DFT results

## InGa2Se3 (Cm), gap: HSE06, wavelength: 589, thickness: 500
r2SCAN with spin-orbit coupling, by independent particles and with the shift to HSE06's gap results
remark: rough
absorption coefficient at 589 nm with spin-orbit coupling: 0.70 per μm